Calculated properties

We ran DFT (PBEsol) on zinc-blende MgSe in F-43m and found that its cell volume V (Z = 4) is 209.3 Å³.
We ran HSE06 hybrid DFT on HgGa2Te2Se2 in #1 and found that its cell volume V (7 atoms) is 206.9 Å³.
When SiC3H9Cl in P21/m is calculated with r²SCAN+rVV10, the cell volume V (28 atoms) is 301.6 Å³.
We ran PET-OMAD-S (machine-learned potential) on Au8Sn in #139 and found that its cell volume V is 316.0 Å³ and its number of atoms in the cell is 18.